## C4 Fe1 Y3 (Immm)
r²SCAN + spin-orbit coupling results
orbital moments (spins along [0 0.05 1], Fe): 0.055 μB

## Ga1 Ni1 V2 (Immm)
r²SCAN + spin-orbit coupling results
orbital moments (spins along c, V): -0.014 μB
orbital moments (spins along a, V): -0.012 μB

## B4 Mn1 W3 (Pmm2)
r²SCAN + spin-orbit coupling results
orbital moments (spins along b, Mn): 0.094 μB
orbital moments (spins along a, Mn): 0.068 μB

## Cl1 Cr1 I2 (C2/m)
r²SCAN + spin-orbit coupling results
orbital moments (spins along [−0.45 0 1], Cr): 0.032 μB
orbital moments (spins along [1 0 0.65], Cr): 0.031 μB